Calculated properties

formula, space group, theory, magnetic moment per formula unit [μB]
tr6-calcium disilicide, -, r²SCAN+rVV10, 0.00
UPt₂Au₂ intermetallic, I4/mmm, r2SCAN meta-GGA, 0.00
copper zinc aluminum selenide CuZn₂AlSe₄, I4̄2m, r²SCAN+rVV10, 0.00
barium manganese tin selenide BaMnSn₂Se₄, Cmcm, r²SCAN+rVV10, 0.00